DFT results

| Crystal | Symmetry | Case | experimental value | Theory | Result |
|---|---|---|---|---|---|
| CdSO4 | #63 | - | CdSO4 (orthorhombic, Pmn21): standard entropy 123 J/(mol K) (298 K); CdSO4 (α): heat capacity 99.6 J/(mol K) (298 K) | DFT-PBEsol | lowest zone-center optical phonon frequency (negative if imaginary) 43.24 1/cm; linear CTE α_avg (300 K) 6.840 ×10⁻⁶ K⁻¹; average Grüneisen parameter at 300 K 0.540; Cp (300 K) 102.54 J/(mol K); 298.15 K entropy 125.22 J/(mol K) |
| Cs3ThU3Se8 | #166 | - | - | r2SCAN+rVV10 | energy above hull (E_hull) 16 meV/atom; atomization energy per atom 4.92 eV/atom; DOS at the Fermi level 0.04 per eV per atom; Sommerfeld parameter γ from the bare DOS at EF 1.5 mJ/(mol K²); ρ 6.09 g/cm^3; SOC-corrected formation energy -1.680 eV/atom |
| Pd2AgSi4 | #166 | - | - | DFT-r2SCAN | energy above hull (E_hull) 223 meV/atom; atomization energy per atom 4.32 eV/atom; DOS at the Fermi level 0.33 per eV per atom; Sommerfeld parameter γ from the bare DOS at EF 5.39 mJ/(mol K²); ρ 6.18 g/cm^3 |
| CaNi2Sb2O4Se2 | #139 | uniaxially strained by -1.2% along [110] | - | PBEsol+DMFT | linear specific heat coefficient γ 14.44 mJ/(mol K²) |